{"compound": "TiCoNiAl", "space_group": "P4222", "method": "MS-PBEl", "formation energy [eV per atom]": -0.53}
{"compound": "Na3NiPd3O8", "space_group": "C2/m", "method": "r2SCAN+U", "formation energy [eV per atom]": -1.10}